Calculated properties

According to DFT-r2SCAN, Zr₃Zn₂O [P4₁32, #213] has a volume of 16 Å³ per atom.